First-principles data

Formula; Space group; Theory; Result
tetragonal Ta₂WRh; P4/mmm; DFT-r2SCAN; "Ta 5d electron count per atom (filled states) 3.8; occupied Ta 5d band center relative to the Fermi level -2.99 eV; W 5d electron count per atom (filled states) 5.1; occupied W 5d band center relative to the Fermi level -2.51 eV; Rh 4d electron count per atom (filled states) 8.2; occupied Rh 4d band center relative to the Fermi level -3.67 eV"
tetragonal Zr₁₁Sb₁₈; I-42d; DFT-r2SCAN; "Zr 4d electron count per atom (filled states) 3.2; occupied Zr 4d band center relative to the Fermi level -2.40 eV; Sb 5s electron count per atom (filled states) 1.6; occupied Sb 5s band center relative to the Fermi level -9.74 eV; Sb 5p electron count per atom (filled states) 3.4; occupied Sb 5p band center relative to the Fermi level -3.27 eV"
monoclinic Ta₂V₄Au₃C₃; C2/c; DFT-r2SCAN; "C 2p electron count per atom (filled states) 3.3; occupied C 2p band center relative to the Fermi level -4.72 eV"
triclinic W₃TeO₁₂; P1; DFT-r2SCAN; "W 5d electron count per atom (filled states) 3.0; mean energy of the filled tungsten 5d states measured from the valence band edge -4.34 eV; Te 5s electron count per atom (filled states) 0.6; mean energy of the filled tellurium 5s states measured from the valence band edge -10.07 eV; Te 5p electron count per atom (filled states) 1.2; mean energy of the filled tellurium 5p states measured from the valence band edge -6.05 eV"
rhombohedral Ca₂LaAg₂Sn₂; R-3m; DFT-r2SCAN; "Sn 5s electron count per atom (filled states) 1.5; occupied Sn 5s band center relative to the Fermi level -7.81 eV; Sn 5p electron count per atom (filled states) 3.8; occupied Sn 5p band center relative to the Fermi level -2.22 eV"
cubic BiMn₃O₈; P4₃32; r2SCAN+U; "O 2p electron count per atom (filled states) 4.9; mean energy of the filled oxygen 2p states measured from the valence band edge -2.77 eV"
monoclinic La₃NiGe₃; C2/m; DFT-r2SCAN; "Ge 4s electron count per atom (filled states) 1.4; occupied Ge 4s band center relative to the Fermi level -8.34 eV; Ge 4p electron count per atom (filled states) 2.8; occupied Ge 4p band center relative to the Fermi level -2.35 eV"
cubic ScTiCoRu; F-43m; DFT-r2SCAN; "Ru 4d electron count per atom (filled states) 7.5; occupied Ru 4d band center relative to the Fermi level -2.59 eV"
monoclinic Na₂SrOsCl₈; P2/m; r2SCAN+rVV10; "Os 5d electron count per atom (filled states) 6.0; mean energy of the filled osmium 5d states measured from the valence band edge -3.32 eV; Cl 3p electron count per atom (filled states) 5.5; mean energy of the filled chlorine 3p states measured from the valence band edge -2.66 eV"
CuNiTe2; P-4m2; r2SCAN+rVV10; "Te 5p electron count per atom (filled states) 4.3; occupied Te 5p band center relative to the Fermi level -3.40 eV"
monoclinic Na₂TiF₅; P2₁/c; r2SCAN+U; "Ti 3d electron count per atom (filled states) 2.0; mean energy of the filled titanium 3d states measured from the valence band edge -3.58 eV; F 2p electron count per atom (filled states) 5.7; mean energy of the filled fluorine 2p states measured from the valence band edge -5.51 eV"
anti-ReO3-type Na₃N; -; r2SCAN+rVV10; "N 2p electron count per atom (filled states) 4.5; occupied N 2p band center relative to the Fermi level -0.48 eV"
BiSc2RuO8; Cmmm; DFT-r2SCAN; "Bi 6s electron count per atom (filled states) 1.1; mean energy of the filled bismuth 6s states measured from the valence band edge -9.14 eV; Bi 6p electron count per atom (filled states) 1.1; mean energy of the filled bismuth 6p states measured from the valence band edge -4.75 eV; Sc 3d electron count per atom (filled states) 1.1; mean energy of the filled scandium 3d states measured from the valence band edge -3.33 eV"
cubic LaNi₄P₁₂; Im-3; DFT-r2SCAN; "P 3p electron count per atom (filled states) 3.4; occupied P 3p band center relative to the Fermi level -5.21 eV"
triclinic C₁₄H₁₁F₆N₂OP; P-1; r2SCAN+rVV10; "C 2p electron count per atom (filled states) 2.7; mean energy of the filled carbon 2p states measured from the valence band edge -4.97 eV; H 1s electron count per atom (filled states) 0.6; mean energy of the filled hydrogen 1s states measured from the valence band edge -6.04 eV; P 3p electron count per atom (filled states) 0.8; mean energy of the filled phosphorus 3p states measured from the valence band edge -8.12 eV"
orthorhombic TlAuPuTe₃; Cmcm; r2SCAN+rVV10; "Tl 6s electron count per atom (filled states) 1.9; mean energy of the filled thallium 6s states measured from the valence band edge -4.88 eV; Tl 6p electron count per atom (filled states) 1.1; Au 5d electron count per atom (filled states) 9.7; mean energy of the filled gold 5d states measured from the valence band edge -4.19 eV; Pu 6d electron count per atom (filled states) 2.5"
Rh5CuZn4; P4/mmm; DFT-r2SCAN; "Rh 4d electron count per atom (filled states) 8.7; occupied Rh 4d band center relative to the Fermi level -2.02 eV; Cu 3d electron count per atom (filled states) 9.6; occupied Cu 3d band center relative to the Fermi level -2.69 eV; Zn 3d electron count per atom (filled states) 10; occupied Zn 3d band center relative to the Fermi level -6.72 eV"
rhombohedral K₃B₆O₁₀Br; R3m; DFT-r2SCAN; "K 3p electron count per atom (filled states) 6.0; mean energy of the filled potassium 3p states measured from the valence band edge -11.16 eV; B 2p electron count per atom (filled states) 1.1; mean energy of the filled boron 2p states measured from the valence band edge -5.57 eV; O 2p electron count per atom (filled states) 4.9; mean energy of the filled oxygen 2p states measured from the valence band edge -3.41 eV"
tetragonal LaCu₂Sn₂; I4/mmm; DFT-r2SCAN; "Sn 5s electron count per atom (filled states) 1.4; occupied Sn 5s band center relative to the Fermi level -7.84 eV; Sn 5p electron count per atom (filled states) 3.1; occupied Sn 5p band center relative to the Fermi level -2.91 eV"
RhPt9In2; P4/mmm; DFT-r2SCAN; "Rh 4d electron count per atom (filled states) 8.1; occupied Rh 4d band center relative to the Fermi level -2.80 eV; Pt 5d electron count per atom (filled states) 9.0; occupied Pt 5d band center relative to the Fermi level -3.34 eV; In 5s electron count per atom (filled states) 1.1; occupied In 5s band center relative to the Fermi level -6.87 eV"
tetragonal ordered Hf₀.₅Zr₀.₅AgGe₂; P4mm; DFT-r2SCAN; "Ge 4s electron count per atom (filled states) 1.4; occupied Ge 4s band center relative to the Fermi level -8.47 eV; Ge 4p electron count per atom (filled states) 2.8; occupied Ge 4p band center relative to the Fermi level -3.00 eV"
orthorhombic Ca₂Zn₃Sn₆; Cmcm; DFT-r2SCAN; "Zn 3d electron count per atom (filled states) 10; occupied Zn 3d band center relative to the Fermi level -7.82 eV; Sn 5s electron count per atom (filled states) 1.6; occupied Sn 5s band center relative to the Fermi level -7.43 eV; Sn 5p electron count per atom (filled states) 3.2; occupied Sn 5p band center relative to the Fermi level -2.83 eV"
La2MgNi4As3; P-4m2; DFT-r2SCAN; "La 5d electron count per atom (filled states) 2.4; occupied La 5d band center relative to the Fermi level -2.78 eV; La 4f electron count per atom (filled states) 0.2; occupied La 4f band center relative to the Fermi level -1.91 eV; Ni 3d electron count per atom (filled states) 8.9; occupied Ni 3d band center relative to the Fermi level -1.83 eV"
CeTcAsN; P4/nmm; DFT-r2SCAN; "As 4s electron count per atom (filled states) 1.6; occupied As 4s band center relative to the Fermi level -11.60 eV; As 4p electron count per atom (filled states) 3.5; occupied As 4p band center relative to the Fermi level -3.80 eV; N 2p electron count per atom (filled states) 3.6; occupied N 2p band center relative to the Fermi level -2.77 eV"